DFT results

* WSe2 in R-3m: SevenNet-l3i5+D3(BJ) (machine-learned potential) unit-cell volume (hexagonal axes) 357.4 Å³, number of formula units Z 6
* BaCuGaP$_{2}$ in No. 74: HSE06 unit-cell volume (40 atoms) 830.4 Å³
* ordered W$_{0.25}$Mo$_{0.75}$S$_{1.25}$Se$_{0.75}$ in No. 6: rev-vdW-DF2 unit-cell volume 227.4 Å³, number of atoms in the cell 12
* Co$_{3}$Cu$_{6}$Ag$_{2}$Au$_{2}$Al$_{6}$ in No. 139: r2SCAN unit-cell volume (Z = 2) 497.8 Å³